DFT results

[EAM (force field)] Ni7Au2 (P-31m): cell volume V = 111.1 Å³, number of formula units Z = 1
[r²SCAN] Lu2BeO4 (Pnma): unit cell volume = 345.0 Å³, number of atoms in the cell = 28
[vdW-DF] AlMo (C2/m): volume of the conventional unit cell = 191.6 Å³, number of formula units Z = 6, volume per atom = 15.97 Å³
[SevenNet-0 (machine-learned potential)] LaCdPTe (R-3m): unit cell volume (hexagonal axes, 24 atoms) = 820.4 Å³